Computed values

## WCu3O6 (Pa-3), temperature: 300
Boltzmann equation in PET-OMat, on a structure that the potential relaxed and DFT didn't results
κ_L along the highest-κ_L direction (BTE, MLIP, 300 K): 1.22 W/mK
lattice thermal conductivity along the least conductive direction at 300 K (BTE, machine-learned potential): 1.22 W/mK
lattice thermal conductivity anisotropy ratio κ_max/κ_min at 300 K (BTE, machine-learned potential): 1.00
MLIP-BTE average κ_lat at 300 K with no isotope scattering: 1.22 W/mK
avg. phonon linewidth/frequency (300 K, BTE, ML potential): 5.80 %